Q: What does r2SCAN+rVV10 give for CsTl2CaCl5 (Immm)?
A: The mh* along c is 0.42 m₀, the effective hole mass parallel to a is 2.6 m₀ and the b-axis hole effective mass is 2.7 m₀.

Task: estimate the r2SCAN and r2SCAN+rVV10 result for NaBaP (P-62m).
Answer: optical dielectric constant 7.31, ionic dielectric constant ε_ion 10.2, refractive index (RI) 2.70, birefringence Δn 0.023, below-gap reflectance 0.212 and high-frequency polarizability α∞ 13.6 Å³ per formula unit

Task: estimate the r2SCAN with spin–orbit coupling result for CsBa(CO3)F (P-6m2).
Answer: valence-band spin splitting Δv 0.00 meV and CB spin splitting 0.00 meV

Q: What does DFT-r2SCAN give for YRh3Ga2 (P6/mmm)?
A: The Ga quadrupolar coupling magnitude is 34.8 MHz and the maximum gallium nuclear quadrupole resonance (NQR) frequency is 17.4 MHz.